DFT results

LiSr₂La₂RuO₈ (No. 44) by DFT-r2SCAN → unit cell volume (Z = 4) 756.6 Å³